Crystal  Symmetry  Functional  Result
Y2MgNi3Ge4  P-4m2  r²SCAN  stiffness coefficient c11 185 GPa; stiffness coefficient c12 54.3 GPa; stiffness coefficient c13 88.5 GPa; stiffness coefficient c33 173 GPa; stiffness coefficient c44 65.4 GPa; stiffness coefficient c66 51.8 GPa
MgZrPd2Bi2  I-42d  r²SCAN  stiffness coefficient c11 137 GPa; stiffness coefficient c12 74.8 GPa; stiffness coefficient c13 72.0 GPa; stiffness coefficient c33 136 GPa; stiffness coefficient c44 44.5 GPa; stiffness coefficient c66 39.5 GPa
orthorhombic Co2P  -  r²SCAN  stiffness coefficient c11 217 GPa; stiffness coefficient c12 152 GPa; stiffness coefficient c13 167 GPa; stiffness coefficient c22 323 GPa; stiffness coefficient c23 160 GPa; stiffness coefficient c33 428 GPa
Cu3MnSe2S2  C2  r²SCAN  stiffness coefficient c11 91.1 GPa; stiffness coefficient c12 65.8 GPa; stiffness coefficient c13 57.4 GPa; stiffness coefficient c22 83.7 GPa; stiffness coefficient c23 65.5 GPa; stiffness coefficient c33 94.1 GPa
InZn4Cu5  #123  r²SCAN  stiffness coefficient c11 143 GPa; stiffness coefficient c12 123 GPa; stiffness coefficient c13 108 GPa; stiffness coefficient c33 160 GPa; stiffness coefficient c44 74.7 GPa; stiffness coefficient c66 91.6 GPa
MnFe2  C2/m  r²SCAN  stiffness coefficient c46 -5.4 GPa
Pd2Ba2Ge  #43  r²SCAN  stiffness coefficient c11 55.5 GPa; stiffness coefficient c12 45.3 GPa; stiffness coefficient c13 33.0 GPa; stiffness coefficient c22 84.7 GPa; stiffness coefficient c23 37.3 GPa; stiffness coefficient c33 73.0 GPa
Nb2NiO6  #150  r²SCAN+U and HSE06  stiffness coefficient c11 306 GPa; stiffness coefficient c12 132 GPa; stiffness coefficient c13 155 GPa; stiffness coefficient c33 324 GPa; stiffness coefficient c44 111 GPa; stiffness coefficient c14 0.4 GPa
AgBi3O10P2  #1  r²SCAN  stiffness coefficient c44 24.7 GPa; stiffness coefficient c55 27.6 GPa; stiffness coefficient c66 29.6 GPa; stiffness coefficient c14 -4.4 GPa; stiffness coefficient c15 -8.1 GPa; stiffness coefficient c16 6.8 GPa
Cu2Ta3N  #213  r²SCAN  stiffness coefficient c11 375 GPa; stiffness coefficient c12 168 GPa; stiffness coefficient c44 129 GPa
Ga4PdSr  #63  r²SCAN  stiffness coefficient c44 32.1 GPa; stiffness coefficient c55 49.7 GPa; stiffness coefficient c66 31.4 GPa
Mn4NbMg  #216  r²SCAN  stiffness coefficient c11 148 GPa; stiffness coefficient c12 19.4 GPa; stiffness coefficient c44 80.3 GPa